| Crystal | Method | Valence offset (film less substrate) [eV] | Conduction offset (film less substrate) [eV] |
|---|---|---|---|
| CaF$_2$(110) [Fm-3m]/ZnTe(110) [F-43m] | r²SCAN+rVV10 with HSE06 band edges | -4.38 | 3.08 |